Computed values

## CaMoO4 in P4/nbm
MACE-MPA-0+D3(BJ) (machine-learned potential) results
unit-cell volume: 156.7 Å³
number of formula units Z: 2

## SnPtSSe3 in Cm
HSE06+D3 results
unit-cell volume: 280.1 Å³
number of formula units Z: 2

## Cs2V2O(PO4)2 in P-1
r2SCAN+U results
unit-cell volume: 263.0 Å³
number of atoms in the cell: 15

## bcc Sb
revPBE results
unit-cell volume (2 atoms): 55.11 Å³